Simulation summary

| compound | symmetry | functional | volume [Å³/atom] |
|---|---|---|---|
| rhombohedral RbNaNb<sub>2</sub>O<sub>6</sub> | R3m | r2SCAN | 13.1 |